Within r2SCAN+rVV10, C₁₁H₁₆Cl₃N₃OV in P2₁ is found to have a minimum V–Cl interatomic distance of 2.35 Å.
Within r2SCAN+U, BaSr₇Cu₃Co₅O₂₄ in Cm is found to have a minimum Co–O interatomic distance of 1.79 Å, a minimum Cu–O interatomic distance of 1.90 Å, a minimum Sr–O interatomic distance of 2.63 Å and a minimum Ba–O interatomic distance of 2.75 Å.
Within r2SCAN+rVV10, Cs2SeCl6 in Fm-3m is found to have a minimum Se–Cl interatomic distance of 2.42 Å and a minimum Cs–Cl interatomic distance of 3.61 Å.
Within r2SCAN+U+rVV10, CsYVBr₆ in P312 is found to have a minimum V–Br interatomic distance of 2.66 Å, a minimum Y–Br interatomic distance of 2.79 Å and a minimum Cs–Br interatomic distance of 3.56 Å.
PrCo₂Ge₂ in I4/mmm was studied in r²SCAN, where its minimum Co–Ge interatomic distance equals 2.35 Å and its minimum Pr–Ge interatomic distance equals 3.21 Å.
YFeRuP₂ in I4̄m2 was studied in r²SCAN, where its minimum Fe–P interatomic distance equals 2.27 Å, its minimum Ru–P interatomic distance equals 2.27 Å and its minimum Y–P interatomic distance equals 3.04 Å.
Within r2SCAN+rVV10, InSn₄As₅ in R3m is found to have a minimum In–As interatomic distance of 2.59 Å and a minimum Sn–As interatomic distance of 2.60 Å.
Within r²SCAN, Zr₂Ni₃P₃ in Pnma is found to have a minimum Ni–P interatomic distance of 2.19 Å and a minimum Zr–P interatomic distance of 2.61 Å.
Within r2SCAN+rVV10, C₆H₆I₂N₂O in P1̄ is found to have a nearest-neighbour I–I distance of 2.84 Å.
Within r2SCAN+U+rVV10, Cs2CuHgBr6 in I4/mmm is found to have a minimum Cu–Br interatomic distance of 2.43 Å, a minimum Hg–Br interatomic distance of 2.50 Å and a minimum Cs–Br interatomic distance of 3.86 Å.
Sr₂Cu₆As₃ in P6̄2m was studied in r²SCAN, where its minimum Cu–As interatomic distance equals 2.39 Å and its minimum Sr–As interatomic distance equals 3.22 Å.
Within r2SCAN+rVV10, C₁₂H₁₂CuN₂O₆S in C2/c is found to have a minimum H–O interatomic distance of 0.99 Å, a minimum H–C interatomic distance of 1.08 Å, a minimum N–C interatomic distance of 1.33 Å, a nearest-neighbour C–C distance of 1.36 Å, a minimum O–S interatomic distance of 1.47 Å and a minimum Cu–O interatomic distance of 1.97 Å.
KAu₅ in P6/mmm was studied in r²SCAN, where its nearest-neighbour Au–Au distance equals 2.79 Å and its minimum K–Au interatomic distance equals 3.31 Å.
Within r2SCAN+U, CuV₅O₁₂ in C2 is found to have a minimum V–O interatomic distance of 1.64 Å and a minimum Cu–O interatomic distance of 1.99 Å.
Sc₄N₃ in R3̄m was studied in r²SCAN, where its minimum Sc–N interatomic distance equals 2.16 Å.
Within r2SCAN+rVV10, CsZnScTe₂Se in Cmcm is found to have a minimum Zn–Se interatomic distance of 2.51 Å, a minimum Zn–Te interatomic distance of 2.60 Å, a minimum Sc–Se interatomic distance of 2.83 Å and a minimum Cs–Se interatomic distance of 3.72 Å.
Within r²SCAN, LaPd₂In₅ in Immm is found to have a minimum Pd–In interatomic distance of 2.66 Å and a minimum La–Pd interatomic distance of 3.41 Å.
Within r²SCAN, NbFe₅Al₄ in P4/mmm is found to have a minimum Fe–Al interatomic distance of 2.51 Å and a minimum Nb–Fe interatomic distance of 2.62 Å.
BaCa₂Zn in P4mm was studied in r²SCAN, where its minimum Ca–Zn interatomic distance equals 3.15 Å, its minimum Ba–Zn interatomic distance equals 3.53 Å and its nearest-neighbour Ca–Ca distance equals 3.93 Å.
K3CdMn2F9 in P-3m1 was studied in r2SCAN+U, where its minimum Mn–F interatomic distance equals 2.09 Å, its minimum Cd–F interatomic distance equals 2.20 Å and its minimum K–F interatomic distance equals 2.99 Å.
Within r2SCAN+U, CsLaCuO₃ in C2/m is found to have a minimum Cu–O interatomic distance of 1.93 Å, a minimum La–O interatomic distance of 2.43 Å and a minimum Cs–O interatomic distance of 2.97 Å.
La₂CuZn₄Ga₃ in P4̄m2 was studied in r²SCAN, where its minimum Zn–Ga interatomic distance equals 2.49 Å, its minimum Cu–Zn interatomic distance equals 2.51 Å and its minimum La–Ga interatomic distance equals 3.27 Å.
MgZrGe in Pnma was studied in r²SCAN, where its minimum Mg–Ge interatomic distance equals 2.64 Å and its minimum Zr–Ge interatomic distance equals 2.82 Å.
Within r²SCAN, Pd2HfGa in Fm-3m is found to have a minimum Pd–Ga interatomic distance of 2.76 Å and a minimum Pd–Hf interatomic distance of 2.76 Å.